Computed values

compound  space group  theory  remark  result
Sc11Mg9Ni4  Cmmm  r²SCAN  -  energy above the convex hull 11 meV per atom; cohesive energy per atom 3.45 eV/atom; density of states at the Fermi level 0.94 per eV per atom; bare Sommerfeld coefficient 53.3 mJ/(mol K²); volumetric mass density 3.18 g/cm^3
a-N₂₁W₇₉  -  r²SCAN  a learned potential made the glass; some cells are partly ordered  vibrational entropy (300 K) 3.80 k_B per atom; vibrational zero-point energy 41.4 meV per atom